Calculated properties

crystal & symmetry & functional & result \\
\hline
RbTlIn2Br8 & I-4 & r2SCAN+rVV10 shifted to the HSE06 gap & E$_{onset}$ (direct absorption, α = 1/μm) 4.06 eV; calculated absorption onset relative to the band gap 0.10 eV; E$_{onset}$ (direct absorption, α = 10/μm) 4.16 eV; α at 589 nm (direct transitions only) 0.00 per μm; η$_{max}$ of an ideal 0.5 μm thick solar cell (direct transitions only) 0.0 % \\
V5CrAl2 & I4/mmm & r²SCAN & reflectance at 450 nm 58 %; reflectance at 550 nm 60 %; reflectance at 633 nm 63 %; reflectance at 650 nm 62 % \\
TaMnFeGa & F-43m & r²SCAN & D(E$_{F}$) with spin-orbit interaction 0.32 per eV per atom \\
Ag(111) (Fm-3m) on CaUO$_{4}$(01-12) (R-3m) & - & r2SCAN+rVV10 & minimum distance across the interface d$_{min}$ 2.30 Å; interface dipole barrier 0.0772 eV \\